First-principles data

| formula | space group | functional | result |
|---|---|---|---|
| ScTlCs2F6 | Fm-3m | r2SCAN shifted to the HSE06 gap | direct absorption onset at α = 10 μm⁻¹ 6.63 eV; direct absorption coefficient at 589 nm 0.00 per μm; η_max of an ideal 0.5 μm thick solar cell (direct transitions only) 0.0 % |
| ordered Na1.5Li1.5TiF6 | P-1 | r2SCAN+U shifted to the HSE06 gap | direct absorption onset at α = 10 μm⁻¹ 8.20 eV; direct absorption coefficient at 589 nm 0.00 per μm; η_max of an ideal 0.5 μm thick solar cell (direct transitions only) 0.2 % |
| PbLi6I8 | Fm-3m | r2SCAN shifted to the HSE06 gap with spin–orbit coupling | direct absorption onset at α = 10 μm⁻¹ 3.51 eV; direct absorption coefficient at 589 nm 0.00 per μm; η_max of an ideal 0.5 μm thick solar cell (direct transitions only) 1.1 % |
| SnSrCs2Cl6 | Fm-3m | r2SCAN+rVV10 shifted to the HSE06 gap | direct absorption onset at α = 10 μm⁻¹ 4.63 eV; direct absorption coefficient at 589 nm 0.00 per μm; η_max of an ideal 0.5 μm thick solar cell (direct transitions only) 0.0 % |
| Cd3CaCs4Br12 | Im-3m | r2SCAN+rVV10 shifted to the HSE06 gap | direct absorption onset at α = 10 μm⁻¹ 4.41 eV; direct absorption coefficient at 589 nm 0.00 per μm; η_max of an ideal 0.5 μm thick solar cell (direct transitions only) 1.7 % |
| ZrCa6O8 | Fm-3m | r2SCAN shifted to the HSE06 gap | direct absorption onset at α = 10 μm⁻¹ 6.22 eV; direct absorption coefficient at 589 nm 0.00 per μm; η_max of an ideal 0.5 μm thick solar cell (direct transitions only) 0.0 % |
| LiCa2MnH6 | Fm-3m | r2SCAN shifted to the HSE06 gap | direct absorption onset at α = 10 μm⁻¹ 4.35 eV; direct absorption coefficient at 589 nm 0.00 per μm; η_max of an ideal 0.5 μm thick solar cell (direct transitions only) 0.3 % |
| BaPa2N4 | Fd-3m | r2SCAN shifted to the HSE06 gap with spin–orbit coupling | direct absorption onset at α = 10 μm⁻¹ 3.58 eV; direct absorption coefficient at 589 nm 0.00 per μm; η_max of an ideal 0.5 μm thick solar cell (direct transitions only) 2.5 % |
| Tc2Y2O7 | Fd-3m | r2SCAN shifted to the HSE06 gap | direct absorption onset at α = 10 μm⁻¹ 3.43 eV; direct absorption coefficient at 589 nm 0.00 per μm; η_max of an ideal 0.5 μm thick solar cell (direct transitions only) 4.0 % |
| GdRa2SbO6 | Fm-3m | r2SCAN shifted to the HSE06 gap | direct absorption onset at α = 10 μm⁻¹ 6.12 eV; direct absorption coefficient at 589 nm 0.00 per μm; η_max of an ideal 0.5 μm thick solar cell (direct transitions only) 0.0 % |
| MnCaF6 | Fm-3m | r2SCAN+U shifted to the HSE06 gap | direct absorption onset at α = 10 μm⁻¹ 6.41 eV; direct absorption coefficient at 589 nm 0.00 per μm; η_max of an ideal 0.5 μm thick solar cell (direct transitions only) 0.0 % |
| HfTeS4 | P2/m | r2SCAN+rVV10 shifted to the HSE06 gap | direct absorption onset at α = 10 μm⁻¹ 2.05 eV; η_max of an ideal 0.5 μm thick solar cell (direct transitions only) 26.2 % |